crystal  symmetry  method  result
Sr₂CaAl₂P₄  #12  r2SCAN  elastic constant C46 -1.9 GPa
Nb₂NiOsSn₂  #122  r2SCAN  electron occupation of the 4d subshell per niobium atom 4.2; band center ε_4d − E_VBM of occupied Nb states -2.20 eV; electron occupation of the 3d subshell per nickel atom 8.8; band center ε_3d − E_VBM of occupied Ni states -2.41 eV; electron occupation of the 5d subshell per osmium atom 7.1; band center ε_5d − E_VBM of occupied Os states -2.54 eV
Fr₂USe₄  #139  r²SCAN+rVV10  conduction-band effective mass 2.70 m₀
alpha-OsP4  P21/c  r²SCAN shifted to the HSE06 gap  computed excess of the optical onset over the energy gap 0.56 eV; direct absorption onset at α = 10 μm⁻¹ 2.53 eV; linear absorption coefficient (direct transitions, 589 nm) 4.9 per μm; maximum theoretical PV efficiency for a 0.5-micrometer-thick absorber (direct absorption only) 16.7 %
Co₅Al₂SiB₂  #127  r2SCAN  average Co Bader charge -0.69 e; average Al Bader charge 2.15 e; average Si Bader charge 0.37 e; average B Bader charge -0.61 e
BaV₄O₉  #13  r²SCAN+U  F_vib(50 K) 71 meV per atom; F_vib(100 K) 70 meV per atom; F_vib(200 K) 61 meV per atom; F_vib(298 K) 46 meV per atom; F_vib(600 K) -37 meV per atom; F_vib(1000 K) -202 meV per atom
Fe₂Rh  #164  r2SCAN  reflectance dip wavelength 510 nm; reflectance at the dip 53 %
La2AgSn  P21/m  r2SCAN  plasma energy 1.78 eV; r.m.s. Fermi speed 2.85 ×10⁵ m/s; ρ_0 × λ 46.3 ×10⁻¹⁶ Ω m²; minimum plasma energy ħω_p 1.58 eV; largest intraband plasma frequency 2.06 eV; product of bulk resistivity and mean free path (ρ_0λ) along the optimal axis 35.1 ×10⁻¹⁶ Ω m²